compound  symmetry  theory  mean ε2 over 800–2500 nm (interband only, no Drude term)
WTi<sub>2</sub>C<sub>3</sub>  #12  r2SCAN meta-GGA  33
Sc3PdGa2AlGe2  Amm2  r2SCAN meta-GGA  24